r2SCAN meta-GGA predicts that Ta4BSe5 in C2/m has a L* value of 74, a CIELAB red-green coordinate a* of -3, a b* coordinate in CIELAB colour space of 8 and a C* of 9.
r2SCAN meta-GGA gives Zn8GaAl6 in P-3 a L* value of 95, a CIELAB red-green coordinate a* of 0.00, a b* coordinate in CIELAB colour space of 0.00 and a C* of 0.00.
r2SCAN meta-GGA predicts that AmZnSbO in P4/nmm has a L* value of 64, a CIELAB red-green coordinate a* of -3, a b* coordinate in CIELAB colour space of -2 and a C* of 3.
r2SCAN meta-GGA predicts that Pd2In in Pnma has a L* value of 81, a CIELAB red-green coordinate a* of 2, a b* coordinate in CIELAB colour space of 7 and a C* of 7.
r2SCAN meta-GGA predicts that Y4PNSe2 in P2/m has a L* value of 49, a CIELAB red-green coordinate a* of 10, a b* coordinate in CIELAB colour space of -12 and a C* of 15.
r2SCAN meta-GGA gives NbMnCoPt in Pmmm a L* value of 83, a CIELAB red-green coordinate a* of 0.00, a b* coordinate in CIELAB colour space of 1 and a C* of 1.
r2SCAN meta-GGA gives MgNi4B in P6/mmm a L* value of 82, a CIELAB red-green coordinate a* of -1, a b* coordinate in CIELAB colour space of 5 and a C* of 5.
r2SCAN meta-GGA predicts that Ba2CuAu6Ga in R-3m has a L* value of 79, a CIELAB red-green coordinate a* of -6, a b* coordinate in CIELAB colour space of 7 and a C* of 9.
r2SCAN meta-GGA gives Ra2CeIrO6 in Fm-3m a L* value of 45, a CIELAB red-green coordinate a* of 2, a b* coordinate in CIELAB colour space of 3 and a C* of 4.
r2SCAN meta-GGA predicts that SrMgGa3 in I-4m2 has a L* value of 81, a CIELAB red-green coordinate a* of -1, a b* coordinate in CIELAB colour space of 0.00 and a C* of 1.
r2SCAN meta-GGA predicts that SrZn2Ge2 in C2/m has a L* value of 78, a CIELAB red-green coordinate a* of 2, a b* coordinate in CIELAB colour space of -2 and a C* of 3.
r2SCAN meta-GGA gives Zr4ZnSb in P4/mcc a L* value of 78, a CIELAB red-green coordinate a* of -2, a b* coordinate in CIELAB colour space of 7 and a C* of 7.
r2SCAN meta-GGA gives TaRhB in Cmcm a L* value of 80, a CIELAB red-green coordinate a* of -1, a b* coordinate in CIELAB colour space of 5 and a C* of 5.
r2SCAN meta-GGA predicts that Hf3CuAl3Si2 in P-62m has a L* value of 78, a CIELAB red-green coordinate a* of 1, a b* coordinate in CIELAB colour space of 2 and a C* of 2.
r2SCAN meta-GGA gives ZrNiRh2 in P4/mmm a L* value of 79, a CIELAB red-green coordinate a* of -4, a b* coordinate in CIELAB colour space of -5 and a C* of 7.
r2SCAN meta-GGA gives Nb4Ge2C in Pbam a L* value of 77, a CIELAB red-green coordinate a* of 0.00, a b* coordinate in CIELAB colour space of 0.00 and a C* of 0.00.